Simulation summary

| Formula | Symmetry | Theory | Result |
|---|---|---|---|
| Fe2PtNi | C2/m | DFT-PBE | unit-cell volume (Z = 2) 102.0 Å³ |
| Hf2Sc4C5 | No. 12 | DFT-r2SCAN | unit-cell volume 314.8 Å³; number of formula units Z 2 |